{"compound": "LaSbS2Br2", "space_group": "P2_1/c", "system": "Eu_La, 4e Wyckoff site, (x, y, z) = (0.38, 0.62, 0.26)", "method": "r2SCAN+rVV10 with HSE06 band edges", "number of unpaired spins in charge state 0": 6, "number of unpaired spins in charge state -1": 7}